Calculated properties

Task: estimate the PBEsol result for rhombohedral Hg3Zn4S5Se2 in R3m.
Answer: cell volume V (hexagonal axes) 950.5 Å³, number of atoms in the cell 42 and volume per atom 22.63 Å³

Task: estimate the r2SCAN+D4 result for Ca4O3F2 in C2/m.
Answer: cell volume V 272.9 Å³ and number of formula units Z 2

Q: What does PET-OMAD-S (machine-learned potential) give for orthorhombic In2PbP2 in Cmcm?
A: The cell volume V (20 atoms) is 479.5 Å³.

Task: estimate the r2SCAN+rVV10 result for cubic Xe in Fm-3m.
Answer: volume of the conventional unit cell 229.2 Å³ and number of atoms in the cell 4

Task: estimate the Stillinger-Weber (force field) result for monoclinic CdHgZn2Te4 in Cm.
Answer: volume of the unit cell 495.8 Å³ and number of formula units Z 2

Task: estimate the WC result for tetragonal TiMn2In in P4/mmm (remark: doubtful).
Answer: volume of the unit cell 57.56 Å³, number of atoms in the cell 4 and volume per atom 14.39 Å³

Task: estimate the PBEsol result for Co3Cu in Pmmm.
Answer: unit-cell volume 42.49 Å³, number of atoms in the cell 4 and volume per atom 10.62 Å³

Task: estimate the PBEsol result for Rb2ThF6 in P-62m.
Answer: unit cell volume 153.9 Å³ and number of formula units Z 1

Task: estimate the r²SCAN result for tetragonal Sr3V2O6 in I4/mmm.
Answer: unit cell volume 299.2 Å³, number of formula units Z 2 and volume per atom 13.60 Å³

Task: estimate the BEEF-vdW result for Pt2Mo-type VNi2 in Immm.
Answer: unit cell volume 69.43 Å³, number of formula units Z 2 and volume per atom 11.57 Å³

Task: estimate the PET-OMat-S (machine-learned potential) result for elpasolite Cs2NaBiF6 in Fm-3m.
Answer: volume of the conventional unit cell 813.6 Å³ and number of atoms in the cell 40

Q: What does PBEsol give for RbO3I in R3m?
A: The conventional cell volume (hexagonal axes) is 267.8 Å³, the number of atoms in the cell is 15 and the volume per atom is 17.85 Å³.